Task: estimate the r2SCAN+U result for Cs3NaPu2Cl9 in P-3m1, No. 164.
Answer: computed energy gap 0.00 eV

Task: estimate the r2SCAN + SOC result for electrons in ZnIn2SnO6 in R3.
Answer: peak τ-scaled power factor σS²/τ at 300 K 1.9 ×10¹⁰ W/(m K² s), peak τ-scaled power factor σS²/τ at 600 K 5.1 ×10¹⁰ W/(m K² s) and peak τ-scaled power factor σS²/τ at 900 K 9.3 ×10¹⁰ W/(m K² s)

Q: What does r2SCAN+U give for Fe(NH3)2PO4 in P2_1/c, No. 14?
A: The energy above the convex hull is 0.0 meV/atom and the ρ is 2.50 g/cm^3.

Q: What does r2SCAN+rVV10 with HSE06 band edges give for the point defect N_{B} in BN in P6_3/mmc, No. 194 (remark: further charges may be stable; The perfect crystal gains by a distortion that a defect or a carrier set off in another calculation, so it is probably unstable at 0 K, and these numbers are for the undistorted form)?
A: The ZPL position for electron capture by a center of charge +1 is 3.38 eV, the reorganisation energy λ for electron capture by a centre of charge +1 is 1.02 eV, the ⟨ħω⟩ (e⁻ capture, initial q = +1) is 77 meV, the lower-bound Huang-Rhys factor for capture of an electron by the defect with charge +1 is 13.1, the classical barrier for nonradiative electron capture in the +1 charge state is 1.37 eV and the peak photon energy emitted if electron capture by the +1 charge state is radiative is 2.36 eV.

Q: What does r2SCAN+U give for MnSbO2(PO4) in Pbcn, No. 60?
A: The m*_DOS (electrons) is 0.50 m₀, the NC (300 K) is 8.8e+18 per cm³, the gap to the next-higher conduction band in the same spin channel is 0.11 eV, the effective mass of a hole (m*h) is 14 m₀, the density-of-states mass md* for holes is 17 m₀ and the effective DOS Nv (T = 300 K) is 1.8e+21 per cm³.

Task: estimate the DFT-r2SCAN result for NiCr2Se4 in C2/m, No. 12.
Answer: 46 component of the elastic stiffness tensor in Voigt notation 3.3 GPa

Task: estimate the PET-OMAD-S (machine-learned potential) result for Ba2SrCu3O6 in C2/m, No. 12 ((100) in-plane biaxial strain of +2.4%).
Answer: lowest zone-center optical phonon frequency (negative if imaginary) 96.43 cm^-1

Q: What does r2SCAN+rVV10 give for beta-Cs2CdI4?
A: The electric field gradient Vzz at Cd is -1.80 ×10²¹ V/m² and the electric field gradient asymmetry η at the cadmium nucleus is 0.79.

Task: estimate the r2SCAN+rVV10 result for Ba2Ga in I4/mmm.
Answer: bulk elastic modulus 16 GPa

Q: What does r2SCAN+U give for La3Al2CrO9 in P-3m1, No. 164?
A: The energy above the convex hull is 16 meV/atom and the ρ is 6.64 g/cm^3.

Task: estimate the r2SCAN+rVV10 result for BaAgSn2S4 in Cmcm, No. 63.
Answer: reflectance at 450 nm 37 %, reflectance at 550 nm 33 %, reflectance at 633 nm 31 % and reflectance at 650 nm 30 %

Task: estimate the MACE-MPA-0 (machine-learned potential) result for Rb2Li2ZrS4 in P1.
Answer: S-wave velocity of the polycrystalline material 1.726 km s⁻¹ and Debye temperature from elastic wave velocities 187.5 K

Q: What does r2SCAN+rVV10 give for a configurationally random alloy of W0.75Zr0.25S2 in R3m, No. 160?
A: The mean first-shell distance R for W–S pairs is 2.42 angstrom and the mean first-shell distance R for Zr–S pairs is 2.54 angstrom.

Task: estimate the DFT-r2SCAN result for Mg2CdIn5 in Pbam.
Answer: ρ 6.45 g/cm^3, energy above the convex hull of competing phases 18 meV/atom, E_coh 2.13 eV/atom and N(EF) 0.38 per eV per atom

Task: estimate the DFT-r2SCAN result for YCu5Zn7 in Imm2, No. 44.
Answer: average atomic basin volume of yttrium from Bader analysis 15.1 Å^3, average atomic basin volume of copper from Bader analysis 13.5 Å^3 and average atomic basin volume of zinc from Bader analysis 14.3 Å^3

Q: What does r2SCAN with HSE06 band edges give for the point defect Ga_{Si} in NaSi in C2/c, No. 15 (on the 8f position with (x, y, z) = (0.06, 0.2, 0.69))?
A: The spectral width of the emission at T = 300 K (e⁻ capture, initial q = 0) is 0.34 eV.

Task: estimate the r2SCAN with HSE06 band edges result for the point defect Zr_{La} in LaLuO3 in Pnma, No. 62.
Answer: ZPL position for hole capture by a center of charge 0 4.79 eV, reorganization energy for hole capture by the q = 0 defect 1.15 eV, mean phonon energy ħω for hole capture at q = 0 55 meV, Huang–Rhys factor S (lower bound, hole capture, q = 0) 20.7, classical energy barrier for hole capture by multiphonon emission at charge 0 2.88 eV and emission peak energy for radiative hole capture in charge state 0 3.64 eV

Q: What does r2SCAN+rVV10 give for AlB5N3Sb3 in Amm2?
A: The enthalpy of formation is 0.24 eV/atom.

Task: estimate the r2SCAN+U result for MnTiO4 in P2/c.
Answer: electron effective mass me* at 17° to [101] 3.2 m₀, me* along b 5.8 m₀ and electron effective mass me* at 11° to [10−1] 6.5 m₀

Task: estimate the DFT-r2SCAN result for the (20-21) surface of U2Ti in P6/mmm.
Answer: surface energy 2.16 J/m^2

Task: estimate the DFT-r2SCAN result for ZnMoN2 in P6_3/mmc, No. 194 (600 K).
Answer: lattice thermal conductivity along the a axis within a single 100 nm grain 7.7 W/(m·K), intragrain lattice thermal conductivity along b for a grain size of 100 nm 7.7 W/(m·K) and c-axis lattice thermal conductivity of a single 100 nm grain 2.5 W/(m·K)

Task: estimate the DFT-r2SCAN result for Zn2CrN3 in Cmc2_1, No. 36 (300 K).
Answer: lattice contribution to the thermal conductivity parallel to a 23 W/(m·K), lattice thermal conductivity along the b axis 24 W/(m·K) and lattice part of the thermal conductivity along c 25 W/(m·K)

Task: estimate the DFT-HSE06 result for Hg3MgS4 in Amm2, No. 38 (+3.6% shear deformation between [001] and [010]).
Answer: computed energy gap 1.11 eV

Q: What does DFT-r2SCAN give for Ba3Rh2MoO9 in P63/mmc?
A: The mean atomic volume is 13.5 Å³/atom.